Calculated properties

SevenNet-0 (machine-learned potential) gives TiAgAl5 in P4/mmm a unit-cell volume of 118.4 Å³ and a number of atoms in the cell of 7.

rVV10 gives Ge2ScSbSe5 in R3m a unit-cell volume (hexagonal axes, Z = 3) of 706.3 Å³.

PET-OMat-S (machine-learned potential) predicts that MnNb2Ge in Ama2 has a unit-cell volume (16 atoms) of 248.1 Å³.

r2SCAN+rVV10 gives NbSbO4 in Cc a unit-cell volume (Z = 4) of 324.2 Å³.

GGA-PBE gives Ru3Nb2N5 in R-3m a unit-cell volume (hexagonal axes, 30 atoms) of 306.2 Å³.

PET-OMat-S+D3(BJ) (machine-learned potential) predicts that RuAlGa in Fdd2 has a unit-cell volume of 329.9 Å³ and a number of formula units Z of 8.

HSE06 gives rubidium metaborate in R-3c a unit-cell volume (hexagonal axes) of 1190 Å³ and a number of atoms in the cell of 72.

GGA-PBEsol gives Sc3Sn in Pm-3m a unit-cell volume of 87.66 Å³ and a number of formula units Z of 1.